{"compound": "P63/mmc LiO(0001) on P42/mnm MgF2(101)", "method": "r²SCAN+rVV10 with HSE06 band edges", "valence band step from MgF2 to LiO [eV]": 4.36, "conduction band step from MgF2 to LiO [eV]": -0.91}